Calculated properties

Crystal	Space group	Theory	Volume of the unit cell (15 atoms) [Å³]	Volume per atom [Å³]
BaAg₂F₁₂	P4̄m2	vdW-DF-cx	234.8	15.65